DFT results

According to HSE, Ag2BiIF4 (P4/mmm) has a volume per atom of 17.7 Å3/atom. At the GGA-PBEsol level, VMn3Se6 (R-3) (-1.6% biaxial strain in the (0001) plane) shows a volume per atom of 17.5 Å3/atom. At the sX-LDA level, As4Se3 (R-3m) (at 1.5 GPa) shows a volume per atom of 20.6 Å3/atom. According to GGA-PBEsol, Ge3Si (R3m) (+1% biaxial strain in the (0001) plane) has a volume per atom of 22.4 Å3/atom.